r²SCAN run on tetragonal FeCo₂GaN (P4/mmm) finished: distance to the convex hull = 269 meV/atom, cohesive energy = 4.43 eV per atom, DOS(E_F) = 0.38 per eV per atom, bare Sommerfeld coefficient = 4.50 mJ/(mol K²), crystal density = 8.15 g/cm^3
r²SCAN run on monoclinic La₃Ir₂Ge₄ (C2/m) finished: distance to the convex hull = 34 meV/atom, cohesive energy = 5.52 eV per atom, DOS(E_F) = 0.40 per eV per atom, bare Sommerfeld coefficient = 8.55 mJ/(mol K²), crystal density = 9.01 g/cm^3, formation energy E_f calculated with spin–orbit coupling (SOC) = -0.900 eV per atom
r²SCAN run on tetragonal LaRhAsN (P4/nmm) finished: distance to the convex hull = 0.0 meV/atom, cohesive energy = 5.34 eV per atom, DOS(E_F) = 0.37 per eV per atom, bare Sommerfeld coefficient = 3.48 mJ/(mol K²), crystal density = 8.04 g/cm^3
r²SCAN run on tetragonal Sc₃TiNi₄ (P4/mmm) finished: distance to the convex hull = 23 meV/atom, cohesive energy = 4.86 eV per atom, DOS(E_F) = 0.64 per eV per atom, bare Sommerfeld coefficient = 12.08 mJ/(mol K²), crystal density = 5.76 g/cm^3
r²SCAN run on tetragonal Mg₂PdSn (P4/mmm) finished: distance to the convex hull = 68 meV/atom, cohesive energy = 3.11 eV per atom, DOS(E_F) = 0.30 per eV per atom, bare Sommerfeld coefficient = 2.84 mJ/(mol K²), crystal density = 5.86 g/cm^3, formation energy E_f calculated with spin–orbit coupling (SOC) = -0.414 eV per atom
r²SCAN run on non-crystalline B₁₆Co₄₉Ni₃₅ (remark: a learned potential made the glass; some cells are partly ordered) finished: vibrational entropy (300 K) = 3.24 k_B per atom, energy of zero-point motion = 45.5 meV/atom
PBEsol+DMFT run on monoclinic Ir₃TiAl₄ (P2/m) finished: γ = 9.224 mJ/(mol K²)
r²SCAN run on tetragonal Ba₂TbNbO₆ (I4/m) finished: 50 K vibrational entropy = 28 J/(mol K), 100 K vibrational entropy = 87 J/(mol K), 200 K vibrational entropy = 190 J/(mol K), 298 K vibrational entropy = 268 J/(mol K), 600 K vibrational entropy = 425 J/(mol K), 1000 K vibrational entropy = 549 J/(mol K)
r2SCAN, harmonic run on monoclinic Fe₃NiAs₄ (Pm) finished: vibrational contribution to the entropy at 298 K using the r²SCAN functional = 236.0 J/(mol K), ω_max(Γ) (r2SCAN, no LO-TO splitting) = 303 cm^-1, largest-magnitude imaginary frequency in the r2SCAN phonon spectrum (shown as negative, 0 if none) = 0 cm^-1, frequency of the lowest-lying optic mode at the Brillouin-zone centre (r²SCAN, imaginary taken as negative) = 118 cm^-1, mean phonon wavenumber at the r²SCAN level = 189 cm^-1, DFT-r2SCAN zero point energy = 35.2 meV/atom
r²SCAN run on tetragonal HfNb₄Mo₅ (P4/mmm) finished: distance to the convex hull = 42 meV/atom, cohesive energy = 6.12 eV per atom, DOS(E_F) = 0.79 per eV per atom, bare Sommerfeld coefficient = 18.6 mJ/(mol K²), crystal density = 10.09 g/cm^3, formation energy E_f calculated with spin–orbit coupling (SOC) = -0.096 eV per atom
r2SCAN+rVV10 run on Li3(TeO3)(OH) (P21/m) finished: heat capacity at 50 K and constant volume = 22.5 J/(mol K), heat capacity at 100 K and constant volume = 57.6 J/(mol K), heat capacity at 200 K and constant volume = 119.7 J/(mol K), heat capacity at 298 K and constant volume = 157.5 J/(mol K), heat capacity at 600 K and constant volume = 197.1 J/(mol K), heat capacity at 1000 K and constant volume = 209.7 J/(mol K)
r2SCAN+rVV10 run on rhombohedral CaAuSb (R3m) finished: distance to the convex hull = 57 meV/atom, cohesive energy = 3.79 eV per atom, DOS(E_F) = 0.17 per eV per atom, bare Sommerfeld coefficient = 1.20 mJ/(mol K²), crystal density = 7.75 g/cm^3, formation energy E_f calculated with spin–orbit coupling (SOC) = -0.860 eV per atom